Compound, Space group, Theory, Remark, Result
NpH2, Fm-3m, MACE-MPA-0 (machine-learned potential), not the ground state, unit cell volume 145.5 Å³; number of atoms in the cell 12
Zr6CN3, R3, PET-MAD-S 1.6 (machine-learned potential), -, unit cell volume (hexagonal axes) 441.2 Å³; number of atoms in the cell 30; volume per atom 14.71 Å³
MnFeCo2, P4/mmm, DFT (PBEsol), -, unit cell volume (Z = 1) 44.44 Å³
Al3Si4Sb3, P1, r2SCAN+rVV10, -, unit cell volume 2058 Å³; number of formula units Z 8